Crystal & Symmetry & Method & Remark & Result \\
\hline
Hg$_{3}$Zn$_{2}$Te$_{5}$ (mercury zinc telluride) & C2, monoclinic & Stillinger-Weber (force field) & - & volume of the conventional unit cell 629.2 Å³; number of formula units Z 2 \\
ordered CsLiS$_{0.5}$Se$_{0.5}$ & P4mm, tetragonal & optB88-vdW & - & unit cell volume (6 atoms) 163.3 Å³ \\
MoCu intermetallic & P4/mmm, tetragonal & r2SCAN+SOC & - & volume of the unit cell (2 atoms) 27.14 Å³ \\
MgHgPb2P4 & I-4 & PET-MAD-S 1.6 (machine-learned potential) & - & cell volume 428.7 Å³; number of formula units Z 2 \\
NbNiRh2 & P4/mmm & r2SCAN & - & cell volume (4 atoms) 55.00 Å³; volume per atom 13.75 Å³ \\
Ge$_{5}$Si$_{5}$C$_{4}$ & R3m, rhombohedral & PBEsol & - & unit-cell volume (hexagonal axes) 626.9 Å³; number of formula units Z 3 \\
Zr2Ni2Sn & Cmmm & PET-OMat-S (machine-learned potential) & - & unit-cell volume (10 atoms) 177.4 Å³ \\
Ca$_{4}$MgO$_{5}$ (calcium magnesium oxide) & R$\bar{3}$m, rhombohedral & r2SCAN+U & - & unit cell volume (hexagonal axes) 385.8 Å³; number of formula units Z 3 \\
TlBiTe$_{2}$ (thallium bismuth telluride) & R$\bar{3}$m, rhombohedral & LDA & - & cell volume V (hexagonal axes, Z = 3) 391.0 Å³; volume per atom 32.58 Å³ \\
Ge$_{6}$Se$_{5}$Te & C2/m, monoclinic & PET-OMat-S (machine-learned potential) & - & cell volume V (Z = 2) 580.1 Å³ \\
SrCaAu$_{2}$Ga$_{2}$ intermetallic & P$\bar{3}$m1, trigonal & PBEsol & - & volume of the conventional unit cell 134.7 Å³; number of formula units Z 1 \\
LiIr$_{2}$Sn intermetallic & Fm$\bar{3}$m, cubic & r2SCAN & - & conventional cell volume 234.4 Å³; number of formula units Z 4 \\
LaAlPAs & Cm, monoclinic & PBEsol & - & conventional cell volume (16 atoms) 405.2 Å³ \\
Ta$_{4}$SiC$_{2}$P & P$\bar{6}$m2, hexagonal & r2SCAN & - & volume of the unit cell 108.9 Å³; number of formula units Z 1 \\
NbSe2I2 & C2/m & r2SCAN+D4 & - & cell volume 617.4 Å³; number of atoms in the cell 20 \\
spinel Sn$_{3}$N$_{4}$ & - & PBE0 & - & volume of the unit cell 728.0 Å³; number of formula units Z 8 \\
Sr$_{2}$TiNbO$_{6}$ (strontium titanium niobium oxide) & P4/mmm, tetragonal & r2SCAN & - & cell volume 125.7 Å³; number of atoms in the cell 10 \\
Ac$_{2}$O$_{3}$ (actinium oxide) & P$\bar{3}$m1, trigonal & PBE & - & unit cell volume (5 atoms) 92.90 Å³; volume per atom 18.58 Å³ \\
Mn$_{3}$WP$_{2}$As$_{2}$ & Pm, monoclinic & PET-OMat-S (machine-learned potential) & - & unit cell volume (Z = 1) 112.0 Å³ \\
Si$_{2}$H$_{8}$N$_{2}$ & P2$_{1}$/c, monoclinic & r2SCAN+D3(BJ) & - & unit cell volume 243.3 Å³; number of atoms in the cell 24 \\
BeSe$_{2}$O$_{5}$ & C2, monoclinic & r2SCAN+rVV10 & - & cell volume 219.7 Å³; number of atoms in the cell 16 \\
BaClBr & Pnma, orthorhombic & AM05 & - & unit cell volume 409.8 Å³; number of atoms in the cell 12 \\
CoRuNi2Si2 & Pmn21 & vdW-DF-C09 & doubtful & unit cell volume 136.0 Å³; number of atoms in the cell 12 \\
BiYO$_{3}$ (bismuth yttrium oxide) & Pna2$_{1}$, orthorhombic & MACE-MPA-0 (machine-learned potential) & - & volume of the unit cell (Z = 4) 318.9 Å³ \\
Ge$_{2}$CO$_{6}$ & C2, monoclinic & LDA & - & conventional cell volume 190.8 Å³; number of formula units Z 2 \\
ordered Ge$_{0.5}$Si$_{0.5}$C & P$\bar{6}$m2, hexagonal & rVV10 & - & unit cell volume 62.93 Å³; number of atoms in the cell 4 \\
ordered AlP$_{0.5}$Sb$_{0.5}$ & Pmc2$_{1}$, orthorhombic & TM & - & unit cell volume 193.8 Å³; number of atoms in the cell 8; volume per atom 24.23 Å³ \\
Sr$_{8}$RuRh$_{3}$ intermetallic & Pm$\bar{3}$m, cubic & HSE06 & - & cell volume V 390.4 Å³; number of atoms in the cell 12; volume per atom 32.54 Å³ \\
CaV$_{2}$Ga$_{4}$ intermetallic & I4/mmm, tetragonal & HSE06 & - & volume of the conventional unit cell 227.7 Å³; number of atoms in the cell 14 \\
CrCo2B4 & Immm & HSE06 & - & unit cell volume 103.5 Å³; number of formula units Z 2 \\
ScAlN2 & R-3m & PBE & - & unit cell volume (hexagonal axes) 239.5 Å³; number of formula units Z 6 \\
HgZrF$_{6}$ (mercury zirconium fluoride) & P$\bar{3}$1c, trigonal & SG4 & doubtful: it relaxed to a cell whose proportions differ from the given one's by over 8% & conventional cell volume (16 atoms) 288.8 Å³; volume per atom 18.05 Å³ \\